First-principles data

compound  method  γ<sub>int</sub> [J/m2]
Si(100)–MoSi<sub>2</sub> interface, with interfacial Se  r2SCAN  1.59
Si(100)–YSi interface, with interfacial Se  r2SCAN  0.53
CdS(000-1)–Gd interface  r2SCAN  -4.12
LuSi on SiGe(110)  r2SCAN  0.88
Lu on ZnS(110)  r2SCAN  -2.60
Pd5In3 on AlGaN2(000-1)  r2SCAN  2.12
Dy on GaP(001)  r2SCAN  -3.96
4H-SiC(0001)–RhTe<sub>2</sub> interface  r2SCAN  0.93
Si(100)–CaSi interface, with interfacial Ga  r2SCAN  0.53
SiGe(100)–La interface  r2SCAN  -2.47
InGaP<sub>2</sub>(110)–Ru<sub>2</sub>Si interface  r2SCAN  0.43
GaN(10-10)–Zr<sub>3</sub>Ir interface  r2SCAN  -0.43
CdSe(10-10)–Pt interface  r2SCAN  0.81
ScH2 on c-BN(001)  r2SCAN  2.47
Ge(110)–TiRh<sub>3</sub> interface  r2SCAN  0.10
F-terminated diamond(111)–ReB<sub>2</sub> interface  r2SCAN  -1.59
BeTe(110)–Cr interface  r2SCAN  1.89
Ge(111)–V<sub>2</sub>AlC interface  r2SCAN  0.44
AlGaN<sub>2</sub>(0001)–NiGa interface  r2SCAN  1.31
3C-SiC(100)–C<sub>49</sub>-TiSi<sub>2</sub> interface  r2SCAN  2.30
ZnO(10-10)–PdTe<sub>2</sub> interface  r2SCAN  1.18
Ge(110)–HfZn<sub>2</sub> interface  r2SCAN  0.65
InAs(100)–PtSn<sub>2</sub> interface  r2SCAN  0.66
Ge(100)–VGe<sub>2</sub> interface  r2SCAN  1.07
SiGe(100)–Rh interface  r2SCAN  -2.77
NbO on 4H-SiC(0001)  r2SCAN  -0.28
V2C on Ge(001)  r2SCAN  1.62
Si(100)–PdSi interface, with interfacial As  r2SCAN  0.96
InAlAs<sub>2</sub>(001)–TiPt<sub>8</sub> interface  r2SCAN  -0.10
CdTe(001)–Pt<sub>3</sub>In interface  r2SCAN  0.56
β-Ga<sub>2</sub>O<sub>3</sub>(010)–TiH<sub>2</sub> interface  r2SCAN  1.17